Computed values

Within r2SCAN+rVV10, Bi2TeS2 (R-3m, #166) is found to have a calculated direct band gap with SOC of 0.37 eV.